{"compound": "KSbSe2", "space_group": "P-1, #2", "method": "r2SCAN+rVV10", "mean Bader charge (K) [e]": 0.81, "mean Bader charge (Sb) [e]": 0.92, "mean Bader charge (Se) [e]": -0.87}
{"compound": "KLiTiS3", "space_group": "C2/c", "method": "r2SCAN meta-GGA", "mean Bader charge (K) [e]": 0.84, "mean Bader charge (Li) [e]": 0.90, "mean Bader charge (Ti) [e]": 1.84, "mean Bader charge (S) [e]": -1.19}
{"compound": "Ag4InGa2", "space_group": "Cmmm", "method": "r2SCAN meta-GGA", "mean Bader charge (Ag) [e]": -0.17, "mean Bader charge (In) [e]": 0.28, "mean Bader charge (Ga) [e]": 0.20}
{"compound": "BaMg2In3", "space_group": "P63/mmc", "method": "r2SCAN meta-GGA", "mean Bader charge (Ba) [e]": 1.19, "mean Bader charge (Mg) [e]": 1.29, "mean Bader charge (In) [e]": -1.26}
{"compound": "C6H8N2O2", "space_group": "P2_1/c, #14", "method": "r2SCAN+rVV10", "mean Bader charge (C) [e]": 0.30, "mean Bader charge (H) [e]": 0.10, "mean Bader charge (O) [e]": -0.61, "mean Bader charge (N) [e]": -0.67}
{"compound": "Tl2Hg2PaI6", "space_group": "C2/m", "method": "r2SCAN+rVV10", "mean Bader charge (Tl) [e]": 0.62, "mean Bader charge (Hg) [e]": -0.02, "mean Bader charge (Pa) [e]": 2.07, "mean Bader charge (I) [e]": -0.54}
{"compound": "BeZnSn2As4", "space_group": "I-4, #82", "method": "r2SCAN meta-GGA", "mean Bader charge (Be) [e]": 1.57, "mean Bader charge (Zn) [e]": 0.57, "mean Bader charge (Sn) [e]": 0.81, "mean Bader charge (As) [e]": -0.94}
{"compound": "NbPd2Au6", "space_group": "C2/m, #12", "method": "r2SCAN meta-GGA", "mean Bader charge (Nb) [e]": 1.60, "mean Bader charge (Pd) [e]": -0.12, "mean Bader charge (Au) [e]": -0.23}
{"compound": "LiSrPO4", "space_group": "P61", "method": "r2SCAN meta-GGA", "mean Bader charge (Li) [e]": 0.90, "mean Bader charge (Sr) [e]": 1.69, "mean Bader charge (P) [e]": 3.86, "mean Bader charge (O) [e]": -1.61}
{"compound": "YRhIn5", "space_group": "P4/mmm, #123", "method": "r2SCAN meta-GGA", "mean Bader charge (Y) [e]": 1.48, "mean Bader charge (Rh) [e]": -0.99, "mean Bader charge (In) [e]": -0.10}
{"compound": "Pt2Zn", "space_group": "I4/mmm, #139", "method": "r2SCAN meta-GGA", "mean Bader charge (Pt) [e]": -0.34, "mean Bader charge (Zn) [e]": 0.69}
{"compound": "WRhIr", "space_group": "P21/m", "method": "r2SCAN meta-GGA", "mean Bader charge (W) [e]": 0.98, "mean Bader charge (Rh) [e]": -0.34, "mean Bader charge (Ir) [e]": -0.64}
{"compound": "SrMnF6", "space_group": "R-3, #148", "method": "r2SCAN+U", "mean Bader charge (Sr) [e]": 1.78, "mean Bader charge (Mn) [e]": 2.29, "mean Bader charge (F) [e]": -0.68}
{"compound": "Zn2InF8", "space_group": "P-1", "method": "r2SCAN+rVV10", "mean Bader charge (Zn) [e]": 1.65, "mean Bader charge (In) [e]": 2.22, "mean Bader charge (F) [e]": -0.69}
{"compound": "K2Na2ThSe4", "space_group": "C2/m, #12", "method": "r2SCAN+rVV10", "mean Bader charge (K) [e]": 0.81, "mean Bader charge (Na) [e]": 0.83, "mean Bader charge (Th) [e]": 2.26, "mean Bader charge (Se) [e]": -1.38}
{"compound": "Ca5Ag2Zn", "space_group": "I4/mcm, #140", "method": "r2SCAN meta-GGA", "mean Bader charge (Ca) [e]": 1.23, "mean Bader charge (Ag) [e]": -1.80, "mean Bader charge (Zn) [e]": -2.56}
{"compound": "SrRhPtSi2", "space_group": "I-4m2, #119", "method": "r2SCAN meta-GGA", "mean Bader charge (Sr) [e]": 1.37, "mean Bader charge (Rh) [e]": -0.76, "mean Bader charge (Pt) [e]": -1.39, "mean Bader charge (Si) [e]": 0.39}
{"compound": "SrLa2Ga4", "space_group": "Immm", "method": "r2SCAN meta-GGA", "mean Bader charge (Sr) [e]": 1.36, "mean Bader charge (La) [e]": 1.28, "mean Bader charge (Ga) [e]": -0.98}
{"compound": "Ca3RhO6", "space_group": "R-3, #148", "method": "r2SCAN meta-GGA", "mean Bader charge (Ca) [e]": 1.59, "mean Bader charge (Rh) [e]": 2.02, "mean Bader charge (O) [e]": -1.13}
{"compound": "HfNiPdAl", "space_group": "P6_3mc, #186", "method": "r2SCAN meta-GGA", "mean Bader charge (Hf) [e]": 1.75, "mean Bader charge (Ni) [e]": -1.46, "mean Bader charge (Pd) [e]": -1.90, "mean Bader charge (Al) [e]": 1.61}
{"compound": "CaPt3", "space_group": "R-3m, #166", "method": "r2SCAN meta-GGA", "mean Bader charge (Ca) [e]": 1.45, "mean Bader charge (Pt) [e]": -0.48}
{"compound": "SrCaNiF6", "space_group": "P-31c, #163", "method": "r2SCAN+U", "mean Bader charge (Sr) [e]": 1.75, "mean Bader charge (Ca) [e]": 1.67, "mean Bader charge (Ni) [e]": 1.48, "mean Bader charge (F) [e]": -0.82}
{"compound": "K3Ag2NpCl9", "space_group": "P-3m1, #164", "method": "r2SCAN+U", "mean Bader charge (K) [e]": 0.91, "mean Bader charge (Ag) [e]": 0.64, "mean Bader charge (Np) [e]": 2.31, "mean Bader charge (Cl) [e]": -0.70}
{"compound": "MgZnSeS", "space_group": "P3m1", "method": "r2SCAN meta-GGA", "mean Bader charge (Mg) [e]": 1.67, "mean Bader charge (Zn) [e]": 0.87, "mean Bader charge (Se) [e]": -1.05, "mean Bader charge (S) [e]": -1.50}